DFT results

At the PET-OMat-S (machine-learned potential) level, β-Tl shows a volume of the unit cell of 62.79 Å³ and a number of atoms in the cell of 2.

According to r2SCAN+rVV10+SOC, B4NP2As [Pmm2] has a volume of the unit cell of 84.75 Å³ and a number of atoms in the cell of 8.

At the MS-PBEl level, PtCo2V3 [P4/mmm] shows a volume of the unit cell (6 atoms) of 73.80 Å³.

At the PBE+D3(BJ) level, W4SSe7 [P3m1] shows a volume of the unit cell of 234.5 Å³ and a number of formula units Z of 1.

At the HSEsol level, hcp Zn [P63/mmc] shows a volume of the unit cell of 29.20 Å³, a number of atoms in the cell of 2 and a volume per atom of 14.60 Å³.

At the SevenNet-0 (machine-learned potential) level, Sc2InSbO6 [R3] shows a volume of the unit cell (hexagonal axes) of 393.4 Å³ and a number of formula units Z of 3.

At the PBE+U level, Eu4OCl6 [P63mc] shows a volume of the unit cell of 574.4 Å³ and a number of atoms in the cell of 22.

According to r2SCAN, Na4F3 [R-3m] has a volume of the unit cell (hexagonal axes, Z = 3) of 315.6 Å³.

At the r2SCAN level, ZnRhLa2 [P2_1/m] shows a volume of the unit cell (8 atoms) of 206.8 Å³.

According to r2SCAN, VLa3O7 [Pnma] has a volume of the unit cell of 638.9 Å³ and a number of formula units Z of 4.

According to r2SCAN, CrCsTe2 [R3m] has a volume of the unit cell (hexagonal axes) of 395.3 Å³, a number of atoms in the cell of 12 and a volume per atom of 32.94 Å³.

According to r2SCAN, Cu2MgSiTe4 [I-42m] has a volume of the unit cell (16 atoms) of 443.5 Å³.

According to r2SCAN, GdHO [F-43m] has a volume of the unit cell of 154.6 Å³ and a number of formula units Z of 4.

At the r2SCAN level, TiHf2Se2S4 [R-3m] shows a volume of the unit cell (hexagonal axes) of 640.7 Å³, a number of formula units Z of 3 and a volume per atom of 23.73 Å³.

At the r2SCAN level, InY2La3 [P-1] shows a volume of the unit cell (12 atoms) of 391.6 Å³.

According to r2SCAN, MoTa [P4/nmm] has a volume of the unit cell of 133.4 Å³ and a number of formula units Z of 4.